| Compound | Symmetry | Theory | Result |
|---|---|---|---|
| CaPdIn | Pnma | r2SCAN | unit cell volume 271.6 Å³; number of atoms in the cell 12 |
| BaMg3La2 | P4/mmm | PET-OMat-S (machine-learned potential) | unit cell volume 205.5 Å³; number of formula units Z 1 |
| tetragonal AlBaS2F | P4/mmm | LDA | unit cell volume (5 atoms) 91.68 Å³; volume per atom 18.34 Å³ |
| HgSb2 | I4122 | optB88-vdW | volume of the unit cell (Z = 4) 396.4 Å³ |